{"formula": "Ir6MgP4", "sg": "P-6m2, No. 187", "xc": "r²SCAN", "unscreened plasma energy of free electrons [eV]": 2.75, "least unscreened plasma energy over polarisations [eV]": 2.53, "sunlight absorbed by an opaque piece [%]": 53, "daylight through a 10 nm film [%]": 24, "width of hyperbolic range [eV]": 0.00, "mean interband ε2 from 800 to 2500 nm": 23}
{"formula": "AlCuMg", "sg": "Fmmm, No. 69", "xc": "r²SCAN", "unscreened plasma energy of free electrons [eV]": 6.73, "least unscreened plasma energy over polarisations [eV]": 5.60, "lowest plasmon [eV]": 14.05, "plasmonic quality −ε1/ε2 at 633 nm": 0.50, "sunlight absorbed by an opaque piece [%]": 25, "daylight through a 10 nm film [%]": 15}
{"formula": "Ti4AsN2", "sg": "Cmcm", "xc": "r²SCAN", "unscreened plasma energy of free electrons [eV]": 2.90, "least unscreened plasma energy over polarisations [eV]": 1.94, "lowest plasmon [eV]": 20.11, "plasmonic quality −ε1/ε2 at 633 nm": 0.18, "sunlight absorbed by an opaque piece [%]": 41, "daylight through a 10 nm film [%]": 24}
{"formula": "Au4BaLa3", "sg": "Pm, No. 6", "xc": "r²SCAN", "unscreened plasma energy of free electrons [eV]": 2.72, "least unscreened plasma energy over polarisations [eV]": 2.61, "lowest plasmon [eV]": 10.81, "plasmonic quality −ε1/ε2 at 633 nm": 0.58, "sunlight absorbed by an opaque piece [%]": 41, "daylight through a 10 nm film [%]": 42}
{"formula": "Bi2CSc4", "sg": "I4/mmm, No. 139", "xc": "r²SCAN", "unscreened plasma energy of free electrons [eV]": 2.56, "least unscreened plasma energy over polarisations [eV]": 1.99, "lowest plasmon [eV]": 15.01, "sunlight absorbed by an opaque piece [%]": 57, "daylight through a 10 nm film [%]": 40, "width of hyperbolic range [eV]": 0.00}
{"formula": "AuCu2Mg2Sc2Zn", "sg": "P-4m2, No. 115", "xc": "r²SCAN", "unscreened plasma energy of free electrons [eV]": 5.16, "lowest plasmon [eV]": 12.68, "plasmonic quality −ε1/ε2 at 633 nm": 0.81, "sunlight absorbed by an opaque piece [%]": 34, "daylight through a 10 nm film [%]": 47, "width of hyperbolic range [eV]": 0.00}
{"formula": "Ni6TaTi", "sg": "P-6m2, No. 187", "xc": "r²SCAN", "unscreened plasma energy of free electrons [eV]": 3.04, "least unscreened plasma energy over polarisations [eV]": 2.45, "lowest plasmon [eV]": 15.72, "sunlight absorbed by an opaque piece [%]": 39, "daylight through a 10 nm film [%]": 9, "width of hyperbolic range [eV]": 0.16}
{"formula": "MoPt2", "sg": "Cmcm", "xc": "r²SCAN", "unscreened plasma energy of free electrons [eV]": 4.19, "least unscreened plasma energy over polarisations [eV]": 3.01, "sunlight absorbed by an opaque piece [%]": 37, "daylight through a 10 nm film [%]": 8, "width of hyperbolic range [eV]": 0.00, "mean interband ε2 from 800 to 2500 nm": 42}
{"formula": "AsSe2Y3", "sg": "Immm, No. 71", "xc": "r²SCAN", "unscreened plasma energy of free electrons [eV]": 5.10, "least unscreened plasma energy over polarisations [eV]": 4.54, "lowest plasmon [eV]": 2.00, "width of clear window above plasmon [eV]": 0.21, "plasmonic quality −ε1/ε2 at 633 nm": 0.24, "sunlight absorbed by an opaque piece [%]": 46}
{"formula": "Cu4Sc3Zr", "sg": "P4/mmm, No. 123", "xc": "r²SCAN", "unscreened plasma energy of free electrons [eV]": 4.50, "least unscreened plasma energy over polarisations [eV]": 3.94, "lowest plasmon [eV]": 13.22, "plasmonic quality −ε1/ε2 at 633 nm": 0.29, "sunlight absorbed by an opaque piece [%]": 41, "daylight through a 10 nm film [%]": 46}
{"formula": "CaMg2", "sg": "P63/mmc, No. 194", "xc": "r²SCAN", "unscreened plasma energy of free electrons [eV]": 4.29, "least unscreened plasma energy over polarisations [eV]": 4.22, "lowest plasmon [eV]": 10.07, "plasmonic quality −ε1/ε2 at 633 nm": 2.8, "sunlight absorbed by an opaque piece [%]": 20, "daylight through a 10 nm film [%]": 47}
{"formula": "Pd5Sb2Sr2", "sg": "P4/mmm, No. 123", "xc": "r²SCAN", "unscreened plasma energy of free electrons [eV]": 4.68, "least unscreened plasma energy over polarisations [eV]": 4.58, "lowest plasmon [eV]": 11.33, "sunlight absorbed by an opaque piece [%]": 46, "daylight through a 10 nm film [%]": 33, "width of hyperbolic range [eV]": 0.00}